crystal & symmetry & functional & remark & Pugh's ductility index (B/G) & longitudinal sound velocity [km/s] & transverse sound velocity [km/s] & mean sound velocity vm [km/s] & θ_Debye [K] & minimum lattice thermal conductivity κ_min [W m⁻¹ K⁻¹] \\
\hline
Zr2PdAs2 & #194 & DFT (r2SCAN) & metallic, and in good metals electrons carry most of the heat & 2.65 & 5.22 & 2.62 & 2.93 & 328 & 0.82 \\
Bi2Hg3S2Cl8 & C2/m & r²SCAN+rVV10 & - & 2.80 & 2.91 & 1.43 & 1.60 & 160 & 0.36 \\
Y12Co6Ag & Im-3 & DFT (r2SCAN) & metallic, and in good metals electrons carry most of the heat & 2.05 & 3.80 & 2.06 & 2.30 & 238 & 0.53 \\
LaMg4Ag & #189 & DFT (r2SCAN) & metallic, and in good metals electrons carry most of the heat & 2.29 & 4.31 & 2.27 & 2.53 & 260 & 0.58 \\